rSCAN predicts that cubic Zr₄IrRh₃As₄ (space group P4̄3m, cubic) has an average electron effective mass of 0.79 m_e.

r²SCAN predicts that rhombohedral Hf₂GeAs (space group R3̄m, rhombohedral) has a K0 of 128 GPa.

r²SCAN+rVV10 shifted to the HSE06 gap gives rhombohedral Cs₃GaU₃S₈ (space group R3̄m, rhombohedral) a theoretical optical absorption onset relative to Eg of 0.09 eV, a direct optical absorption onset E_onset at 10 μm⁻¹ of 1.41 eV, an α_dir(589 nm) of 9.5 per μm and an ideal PCE at 0.5 μm absorber thickness (direct transitions only) of 30.7 %.

r²SCAN+rVV10 with HSE06 band edges predicts that P63/mmc MoTe2(0001) on R-3 YI3(0001) has a valence band offset (MoTe₂ relative to YI₃) of 1.55 eV and a conduction band offset (MoTe₂ relative to YI₃) of -0.62 eV.